triclinic CsPuBS<sub>4</sub> in P-1, no. 2; DFT (r2SCAN); energy above hull: 31 meV/atom; cohesive energy: 4.49 eV/atom; density: 4.93 g/cm³; formation energy with spin-orbit coupling: -1.366 eV/atom
trigonal LaTiVO<sub>6</sub> in P3, no. 143; DFT (r2SCAN); energy above hull: 94 meV/atom; cohesive energy: 6.58 eV/atom; density: 4.79 g/cm³
Ca2MgO2Br2 in I4/mmm; r2SCAN+rVV10; energy above hull: 64 meV/atom; cohesive energy: 4.86 eV/atom; density: 3.84 g/cm³
orthorhombic Na<sub>2</sub>SiO<sub>3</sub> in Cmc2<sub>1</sub>, no. 36; DFT (r2SCAN); energy above hull: 0.0 meV/atom; cohesive energy: 5.11 eV/atom; density: 2.65 g/cm³; vs observed: density = 2.61 g/cm³ (298 K)
trigonal CsPmCr<sub>2</sub>O<sub>8</sub> in P-3m1, no. 164; DFT (r2SCAN) (remark: 4f levels left out); energy above hull: 0.0 meV/atom; density: 3.44 g/cm³
trigonal K<sub>3</sub>PaU<sub>2</sub>O<sub>9</sub> in P-3m1, no. 164; DFT (r2SCAN); energy above hull: 0.0 meV/atom; cohesive energy: 6.28 eV/atom; density: 6.64 g/cm³; formation energy with spin-orbit coupling: -3.282 eV/atom
triclinic Mn<sub>2</sub>Fe<sub>3</sub>Cr(PO<sub>4</sub>)<sub>6</sub> in P1, no. 1; r2SCAN+U; energy above hull: 49 meV/atom; density: 3.45 g/cm³
epsilon-Ag2V4O11 in C2/m; DFT (r2SCAN); energy above hull: 4 meV/atom; cohesive energy: 5.39 eV/atom; density: 4.86 g/cm³
orthorhombic SrCr<sub>2</sub>O<sub>4</sub> in Pnma, no. 62; r2SCAN+U; energy above hull: 41 meV/atom; density: 5.53 g/cm³
monoclinic In<sub>2</sub>NpBr<sub>4</sub>F<sub>2</sub> in C2/m, no. 12; r2SCAN+rVV10; energy above hull: 176 meV/atom; cohesive energy: 3.83 eV/atom; density: 5.38 g/cm³; formation energy with spin-orbit coupling: -1.832 eV/atom
cubic In<sub>7</sub>IrVO<sub>8</sub> in F-43m, no. 216; DFT (r2SCAN); energy above hull: 0.0 meV/atom; cohesive energy: 4.66 eV/atom; density: 7.38 g/cm³; formation energy with spin-orbit coupling: -1.634 eV/atom
orthorhombic Sr<sub>2</sub>PO<sub>3</sub>N in Pnma, no. 62; DFT (r2SCAN); energy above hull: 0.0 meV/atom; cohesive energy: 5.54 eV/atom; density: 4.56 g/cm³